{"formula": "zinc-blende GaN", "sg": "F4̄3m", "xc": "PBE", "conventional cell volume [Å³]": 94.15, "number of atoms in the cell": 8}
{"formula": "RhNi7", "sg": "Fm-3m", "xc": "r2SCAN", "conventional cell volume [Å³]": 353.8, "number of formula units Z": 4}
{"formula": "CuIn₂PSe₂", "sg": "I4̄m2", "xc": "vdW-DF3-opt1", "conventional cell volume [Å³]": 297.1, "number of atoms in the cell": 12}
{"formula": "BiVSiO₆", "sg": "Pc", "xc": "r2SCAN+rVV10", "conventional cell volume [Å³]": 275.6, "number of atoms in the cell": 18}
{"formula": "Ga₂SnBi₂", "sg": "P4/mbm", "xc": "r2SCAN+rVV10", "conventional cell volume [Å³]": 266.8, "number of formula units Z": 2}
{"formula": "HfVO₄", "sg": "P4̄m2", "xc": "CHGNet 0.3.0 (machine-learned potential)", "conventional cell volume (6 atoms) [Å³]": 65.99, "volume per atom [Å³]": 11.00}
{"formula": "NiPdBi₂", "sg": "P3̄m1", "xc": "r2SCAN", "conventional cell volume [Å³]": 83.76, "number of atoms in the cell": 4, "volume per atom [Å³]": 20.94}
{"formula": "TiCoBi", "sg": "F4̄3m", "xc": "PBEsol", "conventional cell volume [Å³]": 210.5, "number of formula units Z": 4, "volume per atom [Å³]": 17.54}